Computed values

Formula; Space group; Method; Remark; Result; experiment
Ti2AuC; R-3m; r²SCAN; -; "ρ 9.114 g cm⁻³; mean distance to the closest neighbouring atom 2.304 Å; length of lattice vector a 3.068 Å; c lattice constant 20.43 Å; average of the 3 shortest interatomic distances from the Ti site 2.121 Å"; -
amorphous B32Fe59Hf9; -; r²SCAN; a learned potential made the glass; "mass density 8.289 g cm⁻³; ΔEf -0.080 eV/atom"; -
YCu3Si2; Cmmm; r²SCAN; -; "ρ 6.381 g cm⁻³; mean distance to the closest neighbouring atom 2.524 Å; length of lattice vector a 5.094 Å; lattice constant b 8.681 Å; c lattice constant 3.951 Å; average of the 8 shortest interatomic distances from the Si site 2.492 Å"; -
Mg2Ag; I4/mmm; r²SCAN; -; "ρ 4.50 g cm⁻³; decomposition energy (negative if stable) 10 meV atom⁻¹; atomisation energy per atom 2.25 eV/atom; density of states at the Fermi level 0.25 per eV per atom"; -
Ga4TeSe2S; P3m1; r2SCAN+D3(BJ); -; "ρ 4.921 g cm⁻³; mean distance to the closest neighbouring atom 2.449 Å; length of lattice vector a 3.795 Å; c lattice constant 16.14 Å; average of the 4 shortest interatomic distances from the Ga site 2.468 Å"; -
KCuZrTe3; P21/m; r²SCAN; -; "ρ 5.21 g cm⁻³; decomposition energy (negative if stable) -35 meV atom⁻¹; atomisation energy per atom 3.83 eV/atom"; -
orthorhombic lithium superoxide; -; r²SCAN; -; "ρ 2.41 g cm⁻³; decomposition energy (negative if stable) 40 meV atom⁻¹; atomisation energy per atom 3.41 eV/atom"; -
amorphous Si0.53Mg0.47O1.53; -; r2SCAN+rVV10; a learned potential made the glass; "mass density 2.709 g cm⁻³; Young's modulus 93.637 GPa; cation coordination number (mean) 4.391; mean bond distance 1.833 Å; ΔEf -2.984 eV/atom"; -
MgGaAlSe4; I-4; r2SCAN+rVV10; -; "ρ 4.13 g cm⁻³; decomposition energy (negative if stable) 1 meV atom⁻¹; atomisation energy per atom 3.81 eV/atom"; -
Ni4In5Sn3; P-43m; r²SCAN; -; "ρ 8.248 g cm⁻³; mean distance to the closest neighbouring atom 2.658 Å; length of lattice vector a 6.167 Å; average distance from Sn to its 4 nearest neighbors 2.658 Å; average distance from In to its 4 nearest neighbors 2.678 Å"; -
chalcopyrite TlCuSe2; -; PBEsol; -; "ρ 7.04 g cm⁻³; decomposition energy (negative if stable) 4 meV atom⁻¹; density of states at the Fermi level 0.08 per eV per atom"; density 7.11 g/cm³ (chalcopyrite, low-temperature form)
Ag2SnTeSe2; Cmc2_1; r2SCAN+rVV10; -; "ρ 5.88 g cm⁻³; decomposition energy (negative if stable) 61 meV atom⁻¹; atomisation energy per atom 3.15 eV/atom"; -